DFT results

When tetragonal Co2Pd (I4/mmm) is calculated with r²SCAN, the volume of the conventional unit cell is 75.48 Å³, the number of atoms in the cell is 6 and the volume per atom is 12.58 Å³.

We ran LDA on TiPd2In (Fm-3m) and found that its conventional cell volume (16 atoms) is 249.6 Å³ and its volume per atom is 15.60 Å³.

When CaMnGa3 (I-4m2) is calculated with r²SCAN, the conventional cell volume (Z = 2) is 192.9 Å³.

When monoclinic TiZrS4 (Cm) is calculated with r2SCAN+D3(BJ), the unit cell volume is 255.2 Å³ and the number of formula units Z is 2.

When monoclinic Ba2Ag2CuZnF14 (C2/c) is calculated with r²SCAN, the unit-cell volume (Z = 4) is 1087 Å³ and the volume per atom is 13.59 Å³.

We ran r2SCAN+D3(BJ) on C2N4O4Te3 (C2/c) and found that its volume of the conventional unit cell (Z = 4) is 912.0 Å³.

When orthorhombic La2NpS5 (Pnma) is calculated with r²SCAN, the unit cell volume (32 atoms) is 753.9 Å³ and the volume per atom is 23.56 Å³.

We ran r²SCAN on tetragonal Ca2Zr10Sb2N5 (I-4m2) and found that its volume of the conventional unit cell (Z = 2) is 718.2 Å³.